Q: What does DFT-r2SCAN give for the 151Eu Mössbauer spectrum of Eu₅Rh₂ (space group C2/c)?
A: The site-averaged isomer shift δ_IS (rel. to EuF₃) is -3.9 mm/s.

Q: What does DFT-r2SCAN give for the 151Eu Mössbauer spectrum of Eu3TiO6 (space group Cmc21)?
A: The site-averaged isomer shift δ_IS (rel. to EuF₃) is -3.0 mm/s.